[DFT-r2SCAN] ZrZn2Sn [P42/mmc]: cell volume V (8 atoms) = 144.8 Å³
[DFT-r2SCAN] CuPtCoTi [Pmmm]: unit-cell volume = 52.00 Å³, number of formula units Z = 1
[r²SCAN+D3(BJ)] AlB₃As₄ [Pmm2]: conventional cell volume = 161.5 Å³, number of formula units Z = 1
[PET-OMat-S (machine-learned potential)] Ni₂Na [Fd3̄m]: unit cell volume = 337.8 Å³, number of atoms in the cell = 24
[DFT-PBEsol] NbTi₂N₃ [Pmmm]: unit cell volume (Z = 2) = 116.8 Å³, volume per atom = 9.735 Å³
[MACE-MPA-0 (machine-learned potential)] ZnCdBe₂Se₄ [P3m1]: unit cell volume = 175.6 Å³, number of formula units Z = 1
[r²SCAN+D3(BJ)] KCsSe [F4̄3m]: cell volume (Z = 4) = 522.1 Å³, volume per atom = 43.51 Å³
[DFT-r2SCAN] MnLi₂Br₂Cl₂ [Pmm2]: cell volume V (14 atoms) = 305.5 Å³, volume per atom = 21.82 Å³
[MACE-MPA-0 (machine-learned potential)] SrZrO3 [R3c]: cell volume (hexagonal axes) = 434.4 Å³, number of formula units Z = 6
[r²SCAN+rVV10] Mg₂Ca₆As₂Te₅ [R3̄m]: unit cell volume (hexagonal axes, 45 atoms) = 1300 Å³, volume per atom = 28.90 Å³
[r²SCAN+rVV10] W2Ru [P-3m1]: volume of the unit cell (Z = 2) = 90.82 Å³
[DFT-HSE06] SnAg₃ [Cmcm]: volume of the conventional unit cell (Z = 4) = 312.9 Å³
[DFT-r2SCAN] Co₄BaSi₂P₁₀ [C2/m]: volume of the unit cell (Z = 2) = 489.6 Å³
[PBE+D3(BJ)] ZnMgSSe [P3m1]: unit cell volume = 90.09 Å³, number of formula units Z = 1
[SevenNet-l3i5 (machine-learned potential)] CsRbTeF6 [P3]: unit cell volume = 180.8 Å³, number of atoms in the cell = 9, volume per atom = 20.09 Å³
[WC] GaAgCs₂F₆ [Fm3̄m]: conventional cell volume = 671.1 Å³, number of formula units Z = 4
[DFT (LDA)] Y2GaC [R-3m]: unit cell volume (hexagonal axes) = 236.0 Å³, number of atoms in the cell = 12, volume per atom = 19.67 Å³
[AM05] NiPtSi [P3m1]: cell volume = 78.51 Å³, number of formula units Z = 2
[DFT-PBEsol] Ag₂Ge₄As₅P [P1]: unit cell volume = 278.1 Å³, number of atoms in the cell = 12, volume per atom = 23.17 Å³
[DFT-r2SCAN] SrCoZnGa2 [P4/mmm]: conventional cell volume = 97.97 Å³, number of atoms in the cell = 5
[DFT-r2SCAN] ScInCu₂O₄ [P2/m]: unit cell volume (Z = 1) = 105.8 Å³
[PW91] BaAgF₃ [Pm3̄m]: unit-cell volume (5 atoms) = 95.48 Å³
[DFT-r2SCAN] TaHfCN [P6₃mc]: volume of the unit cell = 90.96 Å³, number of formula units Z = 2
[MACE-MPA-0 (machine-learned potential)] GdHgCd [P63/mmc]: unit cell volume (6 atoms) = 150.3 Å³, volume per atom = 25.04 Å³